formula	space group	theory	result
C6H4BO2Br	C2/c	r2SCAN+rVV10	hull distance 245 meV per atom; energy of cohesion 5.36 eV/atom; density ρ 2.06 g/cc
Tl3CrF6	P2_1/c	r2SCAN+U	hull distance 0.0 meV per atom; density ρ 7.15 g/cc; E_form (SOC) -2.365 eV/atom
YZn3As3	P63/mmc	DFT-r2SCAN	hull distance 0.0 meV per atom; energy of cohesion 3.13 eV/atom; density ρ 5.67 g/cc
Rb2TlNpS4	P2/m	r2SCAN+rVV10	hull distance 70 meV per atom; energy of cohesion 3.98 eV/atom; density ρ 5.28 g/cc; E_form (SOC) -1.314 eV/atom